DFT results

compound, symmetry, system, method, remark, result
MgZn3O4, #8, "oxygen vacancy (V_O), site 2a at 0.31 0 0.3", r2SCAN with HSE06 band edges, further charges may be stable, "ZPL (e⁻ capture at q = +1) 1.56 eV; lattice relaxation energy for electron capture by the +1 charge state 1.09 eV; avg. phonon energy (e⁻ capture at q = +1) 28 meV; Huang–Rhys factor S (lower bound, electron capture, q = +1) 39.4; classical barrier height E_b for radiationless electron capture at defect charge +1 0.05 eV"
In6AsP2Sb3, #12, -, BEEF-vdW, -, volume per atom 26.2 Å³ per atom
La4NS3Cl3, P63mc, -, r2SCAN shifted to the HSE06 gap, -, refractive index in the long-wavelength limit 2.26; optical permittivity ε_opt 5.10; refractive index n (λ = 589 nm) 2.35; Δn (long-wavelength limit) 0.031; Δn(589 nm) 0.040; Abbe number 18
In2C, Pma2, -, DFT-r2SCAN, -, net magnetization 0.00 μ_B/atom
PtRhCu10, C2/m, -, DFT-PBEsol, -, longitudinal wave velocity of the polycrystalline aggregate 4.927 km s⁻¹; polycrystalline shear wave velocity 2.309 km s⁻¹; Debye temperature derived from elastic moduli 339.1 K
Tl2CdZnBr6, P1, -, r2SCAN+rVV10, -, formation energy from the elements -0.96 eV/atom
ErBiGeO5, #61, -, DFT-r2SCAN, -, absolute value of the nuclear quadrupole coupling constant of germanium 17.2 MHz; Ge NQR frequency ν_NQR (highest line) 2.69 MHz
CuSO4·5H2O, P-1, -, PBE0, -, calculated minimum direct band gap 5.19 eV